Calculated properties

C8H12Br2O4 in P21/c, self-trapped hole polaron | r²SCAN+rVV10 | self-trapping energy EST: 0.22 eV | level position above the VBM: 0.60 eV | lattice distortion energy: 0.38 eV | hopping activation energy Ea: 0.04 eV
Nb4VRu in P4/mmm | PBEsol | lowest zone-center optical phonon frequency (negative if imaginary): 82.69 1/cm | phonon-induced electrical resistivity parallel to the basal plane at room temperature: 13.51 uOhm cm | phonon resistivity ρph parallel to c at room temperature: 24.74 uOhm cm | electron-phonon mass enhancement parameter λ: 0.571 | mean free path of electrons at room temperature: 5.458 nm
KNaGdNbO5 in P4/nmm | r2SCAN | zz component of the K electric-field-gradient tensor in its principal axis system: 2.14 ×10²¹ V/m² | electric field gradient asymmetry η at the potassium nucleus: 0.00 | K quadrupolar coupling magnitude: 3.12 MHz | highest ν_NQR(K): 1.56 MHz | zz component of the Na electric-field-gradient tensor in its principal axis system: 0.76 ×10²¹ V/m² | electric field gradient asymmetry η at the sodium nucleus: 0.00
chalcopyrite silver aluminum selenide | the study of doping limits (r²SCAN, against HSE06's band edges) | depth of the n-type pinning level below the bottom of the conduction band: 0.80 eV | p-type dopability limit above the valence band edge: -0.15 eV | lower of the n-type and p-type doping limits: -0.15 eV
NiIr4CuGa2 in P4/mmm | r2SCAN | real permittivity ε′ at 633 nm: 1.9 | imaginary part of the relative permittivity at 633 nm: 22
ZrSe3 in P21/m, Sb on Se's site, site 2e at 0.61 0.25 0.83 | r²SCAN+rVV10 with HSE06 band edges | number of unpaired spins in charge state +3: 0.00 | number of unpaired spins in charge state +2: 1 | number of unpaired spins in charge state +1: 0.00 | number of unpaired spins in charge state 0: 1 | number of unpaired spins in charge state -1: 0.00
Sr2Ti3O8 in C2/m, XPS Ti 2p3/2 signal | HSE06 | binding energy relative to the valence band maximum: 455.19 eV
magnesium gallium selenide (MgGa2Se4) in R-3m, T = 600 K | r²SCAN+rVV10 | lattice thermal conductivity along the a axis within a single 100 nm grain: 4.2 W/m·K | phonon thermal conductivity in the b direction inside one 100 nm grain: 4.2 W/m·K | intragranular κ_lat along the c axis (grain size 100 nm): 0.50 W/m·K
Zn8TiSn15O40 in Cm | HSEsol | ΔHf: -1.73 eV per atom
TbCuS2 in P21/c | r2SCAN | bulk/shear modulus ratio: 1.92 | vl: 4.84 km/s | transverse speed of sound: 2.68 km/s | average acoustic velocity: 2.99 km/s | Debye temperature TD: 335 K | κ_min: 0.81 W/m·K
Ta2Zr3VN6 in P-6m2 | LAK | mean atomic volume: 11.3 Å^3/atom
Zr2Co3CuAl2 in P3m1 | r2SCAN | shear modulus μ: 70.5 GPa | elastic modulus (E): 180 GPa | Poisson ratio (ν): 0.28 | density: 6.64 g/cm3 | bulk modulus B: 134 GPa | universal anisotropy index A^U: 0.05